Simulation summary

| Crystal | Space group | Method | Result |
|---|---|---|---|
| Ga3Ge | Fm-3m, No. 225 | DFT (PBEsol) | unit-cell volume 291.3 Å³; number of atoms in the cell 16 |
| NiGeSe | Pmn21, No. 31 | r2SCAN+rVV10 | cell volume 99.00 Å³; number of formula units Z 2 |
| Au4C3 | R-3m, No. 166 | PBE+D3(BJ) | volume of the conventional unit cell (hexagonal axes) 301.1 Å³; number of atoms in the cell 21 |
| BeCaSSe | P3m1 | WC | cell volume (4 atoms) 90.56 Å³ |
| rhombohedral perovskite KNbO3 | - | SevenNet-l3i5+D3(BJ) (machine-learned potential) | volume of the unit cell (hexagonal axes) 200.3 Å³; number of formula units Z 3 |
| WPtCu | P-6m2 | BLYP | cell volume 45.16 Å³; number of formula units Z 1; volume per atom 15.05 Å³ |
| BeCd2S3 | P-3m1, No. 164 | HSE06 hybrid DFT | cell volume V 105.0 Å³; number of atoms in the cell 6 |
| Al3B5N8 | C2, No. 5 | rev-vdW-DF2 | unit cell volume (Z = 2) 280.3 Å³ |